formula, space group, method, modulus of rigidity (G) [GPa], Young's modulus [GPa], Poisson's ratio (μ), mass per unit volume [g cm⁻³], inverse volume compressibility [GPa], universal elastic anisotropy (AU)
La2Mg2Sb3, No. 12, r2SCAN+rVV10, 27.3, 69.6, 0.28, 5.54, 51.7, 0.29
BaMnRuAs2, I-4m2, r²SCAN, 38.5, 97.9, 0.27, 6.85, 71.3, 0.24